| formula | symmetry | method | result |
|---|---|---|---|
| CaMg3Pd | Pnma | r²SCAN | energy above hull 14 meV/atom; cohesive energy 2.64 eV/atom; states at Fermi level 0.48 per eV per atom; unenhanced Sommerfeld coefficient 5.60 mJ/(mol K²); density 3.08 g/cm³ |
| Sc14HfIn | P4/mmm | r²SCAN | energy above hull 92 meV/atom; cohesive energy 4.08 eV/atom; states at Fermi level 1.26 per eV per atom; unenhanced Sommerfeld coefficient 47.4 mJ/(mol K²); density 3.91 g/cm³; formation energy with spin-orbit coupling -0.005 eV/atom |
| V12CoGa3 | Pmmm | r²SCAN | energy above hull 36 meV/atom; cohesive energy 4.54 eV/atom; states at Fermi level 1.07 per eV per atom; unenhanced Sommerfeld coefficient 40.3 mJ/(mol K²); density 6.94 g/cm³ |
| Ni5GeP2 | Immm | r²SCAN | energy above hull 68 meV/atom; cohesive energy 4.63 eV/atom; states at Fermi level 0.59 per eV per atom; unenhanced Sommerfeld coefficient 11.04 mJ/(mol K²); density 7.52 g/cm³ |